First-principles data

## AlGaO₃ (R3m, No. 160)
r²SCAN results
cell volume V (hexagonal axes, 15 atoms): 162.4 Å³

## ordered Ga₀.₂Al₀.₈As₀.₂Sb₀.₈ (R3m, No. 160)
r²SCAN results
volume of the conventional unit cell (hexagonal axes, 30 atoms): 844.2 Å³

## GeAs₂S₄ (R-3m, No. 166)
LDA results
cell volume V (hexagonal axes): 397.8 Å³
number of atoms in the cell: 21

## Pd₂BaS₄ (P2₁/m, No. 11)
r²SCAN+rVV10 results
unit cell volume (14 atoms): 307.6 Å³
volume per atom: 21.97 Å³

## D019 PtCo₃
r²SCAN results
unit cell volume (8 atoms): 96.00 Å³

## W₂O₅ (P2/m, No. 10)
r²SCAN+U results
volume of the unit cell (14 atoms): 188.3 Å³

## Al₂Ni₂Y (I4/mmm, No. 139)
r²SCAN results
unit cell volume (20 atoms): 325.0 Å³

## Y₂Mg₂O₅ (P6₃/mmc, No. 194)
r²SCAN results
volume of the unit cell: 254.9 Å³
number of formula units Z: 2

## Ag₂V₃TiTa₆ (I4mm, No. 107)
PBEsol results
cell volume V (24 atoms): 390.4 Å³

## VBaCsO₄ (Pnma, No. 62)
r²SCAN results
volume of the unit cell (Z = 4): 514.9 Å³

## SrCo2GeP (Cm)
PBEsol results
unit-cell volume (30 atoms): 489.9 Å³

## GeS2 (P21)
PBEsol results
conventional cell volume: 291.8 Å³
number of atoms in the cell: 12